Task: estimate the LDA+U result for PtCoO2 (R-3m).
Answer: cell volume (hexagonal axes, Z = 3) 118.1 Å³

Q: What does PET-MAD-S 1.6 (machine-learned potential) give for Zn2MgO3 (I4/mmm)?
A: The cell volume is 115.0 Å³ and the number of formula units Z is 2.

Task: estimate the DFT (r2SCAN) result for γ-calcium orthogermanate.
Answer: cell volume 404.6 Å³, number of atoms in the cell 28 and volume per atom 14.45 Å³

Q: What does PET-OMat-S (machine-learned potential) give for cubic double perovskite AlSr2SbO6?
A: The cell volume (Z = 4) is 485.7 Å³.

Task: estimate the rev-vdW-DF2 result for Bi2Te3 (bismuth telluride) (R3m).
Answer: cell volume (hexagonal axes, Z = 6) 1052 Å³ and volume per atom 35.08 Å³

Task: estimate the PET-MAD-S 1.6 (machine-learned potential) result for Al2InP2As (P3m1).
Answer: cell volume 138.0 Å³ and number of atoms in the cell 6

Task: estimate the r²SCAN+U+rVV10 result for Cs2MgNiBr6 (R-3m).
Answer: cell volume (hexagonal axes) 1805 Å³, number of atoms in the cell 60 and volume per atom 30.09 Å³

Q: What does DFT (PBEsol) give for IrAgS2 (P-3m1)?
A: The cell volume is 67.79 Å³, the number of formula units Z is 1 and the volume per atom is 16.95 Å³.

Q: What does DFT (PBEsol) give for VCo2Al (Fm-3m)?
A: The cell volume (Z = 4) is 183.7 Å³.

Task: estimate the r²SCAN+SOC result for In3Pd2Rh (P4/mmm).
Answer: cell volume 102.7 Å³ and number of atoms in the cell 6

Task: estimate the HSE06+D3 result for HfSe3 (hafnium triselenide) (P21/m).
Answer: cell volume (8 atoms) 178.1 Å³

Task: estimate the SevenNet-l3i5 (machine-learned potential) result for KLuF4 (P4/mmm).
Answer: cell volume 89.59 Å³, number of formula units Z 1 and volume per atom 14.93 Å³